Simulation summary

Calculations on SrCa3Hf4Sb8 in R-3m with GGA-PBEsol yield a unit-cell volume (hexagonal axes) of 1316 Å³, a number of atoms in the cell of 48 and a volume per atom of 27.42 Å³.
Calculations on Ti3TaAl4 in C2/m with HSE yield a unit-cell volume of 258.0 Å³, a number of atoms in the cell of 16 and a volume per atom of 16.13 Å³.
With r²SCAN, we obtain for Mg6PdO8 in Fm-3m a unit-cell volume of 598.8 Å³, a number of atoms in the cell of 60 and a volume per atom of 9.980 Å³.
With r2SCAN+rVV10, we obtain for PtPb in P63/mmc a unit-cell volume of 87.76 Å³, a number of formula units Z of 2 and a volume per atom of 21.94 Å³.
Calculations on K2CoO3 in Cmcm with r2SCAN+U yield a unit-cell volume of 431.0 Å³ and a number of formula units Z of 4.
With r2SCAN+rVV10, we obtain for LaHCl2 in P63/mmc a unit-cell volume of 180.9 Å³, a number of formula units Z of 2 and a volume per atom of 22.61 Å³.
With r²SCAN, we obtain for V3Ta2NbC6 in P4mm a unit-cell volume (12 atoms) of 122.5 Å³ and a volume per atom of 10.21 Å³.
Calculations on MgAl2Se4 in Ama2 with HSE yield a unit-cell volume of 715.6 Å³, a number of formula units Z of 4 and a volume per atom of 25.56 Å³.
Calculations on rock-salt GaAs with rSCAN yield a unit-cell volume of 151.2 Å³ and a number of atoms in the cell of 8.
Calculations on PdAu2In4 in R-3m with r²SCAN yield a unit-cell volume (hexagonal axes, 21 atoms) of 469.3 Å³ and a volume per atom of 22.35 Å³.
With GGA-PBE, we obtain for In2AlP2Sb in I4mm a unit-cell volume (Z = 2) of 284.1 Å³.
With PET-OMAD-S (machine-learned potential), we obtain for Sn3Se2I2 in C2/m (remark: doubtful: it relaxed to a cell whose proportions differ from the given one's by over 8%) a unit-cell volume (Z = 2) of 465.0 Å³.
Calculations on AcBiTiO6 in P-31c with r²SCAN yield a unit-cell volume (Z = 2) of 269.5 Å³ and a volume per atom of 14.97 Å³.
Calculations on RbLa2CuTeS3 in Cmcm with r²SCAN yield a unit-cell volume (32 atoms) of 936.3 Å³.
Calculations on Li2BeCl4 in Pmn21 with r²SCAN yield a unit-cell volume (14 atoms) of 302.0 Å³ and a volume per atom of 21.57 Å³.
Calculations on La3Ni3Zn in Cmcm with r²SCAN yield a unit-cell volume (Z = 4) of 588.6 Å³ and a volume per atom of 21.02 Å³.